Calculated properties

At the r2SCANh level, Hg3ZnTe4 (space group I-42m) shows a cell volume V of 533.1 Å³ and a number of formula units Z of 2.

According to r2SCAN meta-GGA, CaCr2Al20 (space group Fd-3m) has a unit-cell volume of 2973 Å³, a number of atoms in the cell of 184 and a volume per atom of 16.16 Å³.

At the GGA-PBEsol level, Ba3HfZrO7 (space group I4mm) shows a unit cell volume (24 atoms) of 378.3 Å³.

According to r2SCAN+SOC, ScZrSi2Bi2 (space group P4mm) has a unit cell volume of 131.9 Å³, a number of atoms in the cell of 6 and a volume per atom of 21.98 Å³.

At the GGA-PBE level, KMnS2 (space group C2/c) shows a cell volume V of 398.0 Å³ and a number of formula units Z of 4.

At the r2SCAN meta-GGA level, Cs3Li2Y5O10 (space group R3m) shows a volume of the conventional unit cell (hexagonal axes, 60 atoms) of 984.0 Å³.

According to r2SCAN+U+rVV10, CdCl2-type CoCl2 has a volume of the conventional unit cell (hexagonal axes, 9 atoms) of 187.9 Å³.

At the r2SCAN meta-GGA level, TiIrVO6 (space group P-421m) shows a volume of the unit cell (18 atoms) of 185.6 Å³ and a volume per atom of 10.31 Å³.

At the r2SCAN meta-GGA level, Sr2Cu2MgZrSe6 (space group P2_1/c) shows a volume of the conventional unit cell of 546.7 Å³, a number of formula units Z of 2 and a volume per atom of 22.78 Å³.

According to r2SCAN meta-GGA, KNa2Sb (space group Fm-3m) has a cell volume of 459.2 Å³ and a number of formula units Z of 4.

At the GGA-PBEsol level, zincblende GaSb (space group F-43m) shows a cell volume V of 228.3 Å³, a number of atoms in the cell of 8 and a volume per atom of 28.53 Å³.

According to GGA-PBE, TiTaC2 (space group P4/mmm) has a cell volume V of 42.98 Å³ and a number of formula units Z of 1.

At the r2SCAN+rVV10 level, Sr2GeP2 (space group P21/c) shows a unit-cell volume of 514.6 Å³, a number of formula units Z of 4 and a volume per atom of 25.73 Å³.

At the SevenNet-0 (machine-learned potential) level, NaPbZrNbO6 (space group F-43m) shows a volume of the conventional unit cell (Z = 4) of 558.1 Å³.

At the r2SCAN meta-GGA level, AgSb2Se3Br (space group P21/m) shows a volume of the conventional unit cell (Z = 2) of 398.4 Å³.

According to optB88-vdW, alpha-Zr has a cell volume (2 atoms) of 46.22 Å³.

At the PET-OMAD-S (machine-learned potential) level, Te2MoO9 (space group Cmmm) shows a unit cell volume (24 atoms) of 348.8 Å³ and a volume per atom of 14.53 Å³.

At the r2SCAN meta-GGA level, Cs2TeI6 (space group Fm-3m) shows a conventional cell volume of 1684 Å³ and a number of formula units Z of 4.

According to GGA-PBE, TiPdSi2 (space group Pmn2_1) has a conventional cell volume (8 atoms) of 117.2 Å³ and a volume per atom of 14.65 Å³.

At the revPBE+D3 level, scheelite CaWO4 shows a volume of the conventional unit cell of 317.0 Å³ and a number of atoms in the cell of 24.

According to HISS+SOC, BeHg3Te4 (space group P-43m) has a volume of the conventional unit cell (8 atoms) of 246.7 Å³ and a volume per atom of 30.84 Å³.

According to r2SCAN+rVV10, HfTaN2 (space group I4_1/amd) has a volume of the unit cell (16 atoms) of 175.9 Å³.

According to GGA-PBEsol, Sc5Fe4Ga (space group P4/mmm) has a unit cell volume of 154.3 Å³ and a number of formula units Z of 1.

At the PET-OMAD-S (machine-learned potential) level, PbBi (space group C2/m) (remark: doubtful: it relaxed to a cell whose proportions differ from the given one's by over 8%) shows a volume of the unit cell (16 atoms) of 527.0 Å³.

According to r2SCAN meta-GGA, Pb4Te3Se (space group Pmmm) has a unit cell volume of 268.6 Å³ and a number of formula units Z of 1.

According to PET-OMat-S (machine-learned potential), TiNi2Si2 (space group I4/mmm) has a unit cell volume of 129.3 Å³ and a number of formula units Z of 2.

At the GGA-PBEsol level, NaBBr4 (space group Cmcm) shows a unit-cell volume of 726.0 Å³ and a number of formula units Z of 4.

At the GGA-PBE level, hcp Hf (space group P6_3/mmc) shows a unit cell volume (2 atoms) of 45.18 Å³.

At the r2SCAN meta-GGA level, Rb3KBa2Cu2 (space group P3) shows a unit-cell volume (32 atoms) of 2035 Å³.

According to rigid-ion Morse (force field), ZrSn2O6 (space group P-31m) has a conventional cell volume (9 atoms) of 108.7 Å³ and a volume per atom of 12.08 Å³.

According to r2SCAN+SOC, Mg2Sn2Se3Te (space group Cm) has a unit cell volume (16 atoms) of 413.4 Å³.

According to r2SCAN meta-GGA, Nb6VSn (space group Pm-3) has a volume of the unit cell (8 atoms) of 143.6 Å³.